formula, symmetry, theory, remark, result
Lu4BiO4I, "Cmmm, orthorhombic", r²SCAN, -, volume of the conventional unit cell 372.6 Å³; number of atoms in the cell 20; volume per atom 18.63 Å³
wurtzite gallium antimonide, -, r2SCAN+rVV10, -, volume of the conventional unit cell 113.7 Å³; number of atoms in the cell 4
BaPb5HfO8, "Immm, orthorhombic", r²SCAN, -, volume of the conventional unit cell (30 atoms) 553.8 Å³
Nb2TiVO8, "Cm, monoclinic", LDA, -, volume of the conventional unit cell 294.7 Å³; number of formula units Z 2; volume per atom 12.28 Å³
Sc2WN2O2, "P-6m2, hexagonal", GGA-PBEsol, -, volume of the conventional unit cell 84.08 Å³; number of atoms in the cell 7; volume per atom 12.01 Å³
TaW5Mo3, "P-1, triclinic", r²SCAN, -, volume of the conventional unit cell (18 atoms) 288.4 Å³
Ta3VMo, "C2/m, monoclinic", r²SCAN, -, volume of the conventional unit cell 335.0 Å³; number of atoms in the cell 20; volume per atom 16.75 Å³
YScMn2CSi2, "Cm, monoclinic", r2SCAN+rVV10, -, volume of the conventional unit cell (14 atoms) 208.8 Å³; volume per atom 14.92 Å³
Rb2Hf5TaN9, "Cm, monoclinic", r²SCAN, -, volume of the conventional unit cell (Z = 2) 516.8 Å³
HfZrNiCo, "F-43m, cubic", r2SCAN+rVV10, "doubtful: a missing or small moment may come from starting with too little spin, or none", volume of the conventional unit cell (16 atoms) 250.1 Å³
Li8Ga, "I4/mmm, tetragonal", GGA-PBEsol, -, volume of the conventional unit cell 327.2 Å³; number of formula units Z 2
FePd2Pt, P4/mmm, r²SCAN, -, volume of the conventional unit cell (4 atoms) 57.92 Å³
Mg4In5, I4/mmm, r²SCAN, -, volume of the conventional unit cell (Z = 2) 422.6 Å³; volume per atom 23.48 Å³
NbMoSi, "Ima2, orthorhombic", PET-MAD-S 1.6 (machine-learned potential), -, volume of the conventional unit cell (Z = 4) 183.8 Å³
NaCuPdBr6, R3, r2SCAN+rVV10, -, "volume of the conventional unit cell (hexagonal axes, Z = 3) 685.3 Å³"
In4TeSe3, R-3m, r2SCAN+rVV10, -, volume of the conventional unit cell (hexagonal axes) 1502 Å³; number of atoms in the cell 48
LiIrIn2, "Fm-3m, cubic", GGA-PBEsol, -, volume of the conventional unit cell 267.6 Å³; number of atoms in the cell 16; volume per atom 16.72 Å³
Ta5Nb, Pmmm, optB88-vdW, -, volume of the conventional unit cell (Z = 1) 111.2 Å³
LiCe2In3, "P6_3/mmc, hexagonal", r²SCAN, -, volume of the conventional unit cell 304.1 Å³; number of atoms in the cell 12
Li2MgZrSe4, "P2/m, monoclinic", MACE-MPA-0 (machine-learned potential), -, volume of the conventional unit cell 167.6 Å³; number of formula units Z 1
TiNb2Al9, "Fmmm, orthorhombic", HSE06, -, volume of the conventional unit cell (Z = 4) 754.4 Å³
Sn3Ge5, "Amm2, orthorhombic", HSE06, -, volume of the conventional unit cell 437.8 Å³; number of atoms in the cell 16; volume per atom 27.37 Å³
Cs2HfO3, "Cmcm, orthorhombic", MACE-MPA-0 (machine-learned potential), -, volume of the conventional unit cell (24 atoms) 536.0 Å³
Zr2TiC2, "P4/mbm, tetragonal", PET-OMAD-S (machine-learned potential), -, volume of the conventional unit cell (10 atoms) 126.7 Å³